DFT results

Within r²SCAN shifted to the HSE06 gap, K3Yb(SO4)3 [Cc] is found to have a n(589 nm) at 5° from c of 1.51, a b-axis refractive index at 589 nm of 1.53 and a 589 nm index of refraction with vibration direction approximately normal to (100) of 1.54.
Within r²SCAN shifted to the HSE06 gap, ZnB2S4O16 [P21/c] is found to have a principal refractive index at 589 nm (57° from a) of 1.59, a b-axis refractive index at 589 nm of 1.60 and a n(589 nm) at 29° from c of 1.62.
C10H10CdCl2N2 [P21/c] was studied in r²SCAN+rVV10 shifted to the HSE06 gap, where its principal refractive index at 589 nm (19° from a) equals 1.61, its b-axis refractive index at 589 nm equals 1.87 and its n(589 nm) at 25° from c equals 1.88.
Within r²SCAN+U+rVV10 shifted to the HSE06 gap, RbTl2MnBr6 [P1] is found to have a principal refractive index at 589 nm (10° from a) of 1.89, an index of refraction at 589 nm for light polarized almost perpendicular to the ac-plane of 1.97 and a 589 nm index of refraction with vibration direction nearly normal to (001) of 2.25.
SbS24I3 [R3m] was studied in r²SCAN+rVV10 shifted to the HSE06 gap, where its ordinary refractive index at 589 nm equals 2.61 and its index of refraction for c-polarized light (589 nm) equals 2.12.
Within r²SCAN+U shifted to the HSE06 gap, Ba2DyUO6 [I4/m] is found to have an ordinary refractive index at 589 nm of 2.01 and an index of refraction for c-polarized light (589 nm) of 2.04.
Cs3GdSb2O6 [P-3m1] was studied in r²SCAN shifted to the HSE06 gap, where its ordinary refractive index at 589 nm equals 1.97 and its index of refraction for c-polarized light (589 nm) equals 1.89.
SmRhO3 [Pnma] was studied in r²SCAN shifted to the HSE06 gap, where its refractive index along the a axis at 589 nm equals 2.97, its b-axis refractive index at 589 nm equals 2.79 and its index of refraction for c-polarized light (589 nm) equals 2.87.
Within r²SCAN+rVV10 shifted to the HSE06 gap, Zn2P2S6 [P-1] is found to have a 589 nm index of refraction with vibration direction nearly normal to (001) of 2.29, a n (λ = 589 nm, E at 38° to b) of 2.59 and a principal refractive index at 589 nm (14° from a) of 2.65.
Within r²SCAN shifted to the HSE06 gap, Nd2As4O9 [P-1] is found to have a n(589 nm) at 23° from c of 1.94, a principal refractive index at 589 nm (34° from a) of 1.98 and a n (λ = 589 nm, E at 16° to b) of 2.01.
Within r²SCAN+rVV10 shifted to the HSE06 gap, Co(SH)S [P21/m] is found to have a n(589 nm) at 33° from c of 3.33, a b-axis refractive index at 589 nm of 3.71 and a principal refractive index at 589 nm (16° from a) of 4.02.
LiVO(CO3) [P21/c] was studied in r²SCAN+U shifted to the HSE06 gap, where its principal refractive index at 589 nm (28° from a) equals 1.87, its b-axis refractive index at 589 nm equals 1.89 and its n(589 nm) at 29° from c equals 1.98.
Within r²SCAN shifted to the HSE06 gap, K3Nb3Si2O13 [P-62c] is found to have an ordinary refractive index at 589 nm of 1.99 and an index of refraction for c-polarized light (589 nm) of 2.14.
NaGa2I3 [I4/mmm] was studied in r²SCAN+rVV10 shifted to the HSE06 gap, where its ordinary refractive index at 589 nm equals 3.03 and its index of refraction for c-polarized light (589 nm) equals 2.71.
CuInCl4 [I-4] was studied in r²SCAN+rVV10 shifted to the HSE06 gap, where its ordinary refractive index at 589 nm equals 1.88 and its index of refraction for c-polarized light (589 nm) equals 1.93.
Within r²SCAN+U+rVV10 shifted to the HSE06 gap, NiCl2·6H2O [C2/m] is found to have a n(589 nm) at 22° from c of 1.57, a b-axis refractive index at 589 nm of 1.58 and a principal refractive index at 589 nm (11° from a) of 1.65. When NiCl2·6H2O (C2/m) is measured, the refractive index is 1.57 (monoclinic).
Within r²SCAN shifted to the HSE06 gap, SrYCuSe3 [Cmcm] is found to have a refractive index along the a axis at 589 nm of 2.78, a b-axis refractive index at 589 nm of 2.69 and an index of refraction for c-polarized light (589 nm) of 2.77.
VPS4 [P-1] was studied in r²SCAN+rVV10 shifted to the HSE06 gap, where its n(589 nm) at 14° from c equals 2.44, its n (λ = 589 nm, E at 5° to b) equals 2.72 and its 589 nm index of refraction with vibration direction approximately normal to (100) equals 2.93.
Within r²SCAN+U shifted to the HSE06 gap, LiGa4VO8 [C2/m] is found to have a principal refractive index at 589 nm (5° from a) of 1.90, a 589 nm index of refraction with vibration direction nearly normal to (001) of 1.95 and a b-axis refractive index at 589 nm of 1.99.
Within r²SCAN+rVV10 shifted to the HSE06 gap, ordered Hg0.25Zn0.75Te [Pmn21] is found to have a refractive index along the a axis at 589 nm of 3.22, a b-axis refractive index at 589 nm of 3.18 and an index of refraction for c-polarized light (589 nm) of 3.27.
Cs2Hf(BO3)2 [R-3m] was studied in r²SCAN+rVV10 shifted to the HSE06 gap, where its ordinary refractive index at 589 nm equals 1.80 and its index of refraction for c-polarized light (589 nm) equals 1.72.
Ac4N2Se2S [C2/m] was studied in r²SCAN+rVV10 shifted to the HSE06 gap, where its b-axis refractive index at 589 nm equals 2.66, its n(589 nm) at 10° from c equals 2.69 and its principal refractive index at 589 nm (30° from a) equals 2.77.
Zn2V3O8 [P63mc] was studied in r²SCAN+U shifted to the HSE06 gap, where its ordinary refractive index at 589 nm equals 2.78 and its index of refraction for c-polarized light (589 nm) equals 2.26.
Within r²SCAN+rVV10 shifted to the HSE06 gap, Na3Y2PuTe6 [C2/m] is found to have a 589 nm index of refraction with vibration direction nearly normal to (001) of 2.56, a n (λ = 589 nm, E at 33° to b) of 2.84 and a principal refractive index at 589 nm (33° from a) of 2.88.
Within r²SCAN shifted to the HSE06 gap+SOC, FrIF2 [R-3m] is found to have an ordinary refractive index at 589 nm of 1.54 and an index of refraction for c-polarized light (589 nm) of 1.75.
Within r²SCAN+rVV10 shifted to the HSE06 gap, AgCd2AlTe4 [I-42m] is found to have an ordinary refractive index at 589 nm of 3.08 and an index of refraction for c-polarized light (589 nm) of 3.06.
Within r²SCAN shifted to the HSE06 gap, KCa2Ta3O10 [P4/mmm] is found to have an ordinary refractive index at 589 nm of 1.95 and an index of refraction for c-polarized light (589 nm) of 2.00.
Within r²SCAN+rVV10 shifted to the HSE06 gap, (Br3)(AsF6) [P-1] is found to have a principal refractive index at 589 nm (51° from a) of 1.51, a n (λ = 589 nm, E at 45° to b) of 1.75 and a n(589 nm) at 32° from c of 2.09.
Within r²SCAN+rVV10 shifted to the HSE06 gap, Li3Y3NpTe8 [R-3m] is found to have an ordinary refractive index at 589 nm of 3.29 and an index of refraction for c-polarized light (589 nm) of 2.96.
Within r²SCAN shifted to the HSE06 gap, Pu2N2F [C2/m] is found to have a refractive index at 589 nm normal to the ab plane of 1.84, a refractive index along the a axis at 589 nm of 2.14 and a b-axis refractive index at 589 nm of 2.47.
CsInNpCl6 [P312] was studied in r²SCAN+rVV10 shifted to the HSE06 gap, where its ordinary refractive index at 589 nm equals 1.93 and its index of refraction for c-polarized light (589 nm) equals 1.75.
Within r²SCAN+rVV10 shifted to the HSE06 gap, C8H8N2O3 [P-1] is found to have a principal refractive index at 589 nm (45° from a) of 1.48, a n(589 nm) at 16° from c of 1.93 and a n (λ = 589 nm, E at 40° to b) of 2.12.